| compound | symmetry | system | method | remark | result |
|---|---|---|---|---|---|
| B12CNaP | No. 46 | - | r2SCAN+SOC | - | spin splitting of the valence band 0.00 meV; spin splitting ΔCB 0.00 meV |
| Pd2Tl3 | No. 164 | - | DFT-PBEsol | - | elastic modulus C33 153.8 GPa; elastic modulus C44 27.51 GPa; νH 0.363; vL (polycrystal) 3.019 km s⁻¹; transverse wave speed cT in a polycrystalline solid 1.401 km s⁻¹; elastic-constant Debye temperature TD 168.9 K |
| Ta-ended tungsten carbide-structured TaN (10−11)/K (110) interface | - | - | r2SCAN+rVV10 | - | work of separation 1.11 J/m²; adhesion work (no more than twice the surface energy of the metal) 0.26 J/m²; contact angle θ 0 deg; film–substrate separation 2.94 Å |
| KGa3 | I-4m2 | at 300 K | DFT-r2SCAN | - | median mean free path Λ of thermal energy carriers 24 nm; median speed of heat-carrying phonons 2.3 km s⁻¹; median lifetime of heat-carrying phonons 9.5 ps |
| TlRh(SO4)2 | C2/m | - | DFT-r2SCAN | - | S–O nearest-neighbor distance 1.45 Å; Rh–O nearest-neighbor distance 2.02 Å; Tl–O nearest-neighbor distance 2.97 Å |
| In2OTi6 | No. 225 | - | DFT-r2SCAN | - | stiffness coefficient c11 171 GPa; stiffness coefficient c12 118 GPa; stiffness coefficient c44 99.6 GPa |
| As4Cd2GeSi | No. 82 | - | DFT-PBEsol | without LO-TO splitting | highest optical phonon frequency at Γ 371 cm^-1 |
| TiSi2 (001) [Fddd] deposited on BaSiF6 (11-20) [R-3m] | - | - | r2SCAN+rVV10 | this method failed a lab check: work of separation | work of separation 0.52 J/m² |